DFT results

r2SCAN predicts that Ti3Ta3Pt2 in R32 has a Ti-site V_zz of 1.49 ×10²¹ V/m², an asymmetry parameter of the electric field gradient at Ti of 0.16, a magnitude of e²qQ/h at the Ti site of 8.89 MHz, a max. NQR freq. (Ti) of 1.90 MHz, a Ta-site V_zz of 24.5 ×10²¹ V/m² and an asymmetry parameter of the electric field gradient at Ta of 0.03.

HSE06 gives Tm on Ca's site in CaSc2TiO6 in R3 (remark: further charges may be stable; 4f levels left out) a (+1/0) donor level above the valence band of 4.17 eV and a (+1/0) donor level below the conduction band of 1.04 eV.

HSE06+SOC predicts that Cu3AsSe4 in I-42m has a n_i(300 K) of 5.8e+19 cm^-3, a n_i(600 K) of 8.7e+19 cm^-3 and a n_i(900 K) of 1.4e+20 cm^-3.

PBEsol gives Nb4CoNi7 in P-3m1, #164 a mass density of 9.357 g/cm³, an average nearest-neighbor distance of 2.476 angstrom, an a-axis lattice constant of 4.724 angstrom, a unit cell dimension c of 7.727 angstrom, an average distance from Co to its 6 nearest neighbors of 2.374 angstrom and an average distance from Ni to its 6 nearest neighbors of 2.366 angstrom.